Formula & Symmetry & System & Theory & Result \\
\hline
triclinic K3Os(SO2)(CN)4·H2O & #2 & (100) surface plane, outermost layer a half layer of K, subsurface H, from the bulk band edges & r²SCAN+rVV10 & CBM depth below vacuum 2.0 eV \\
monoclinic TeSe5 & #5 & - & DFT (r2SCAN) & ΔEf 0.0 eV per atom \\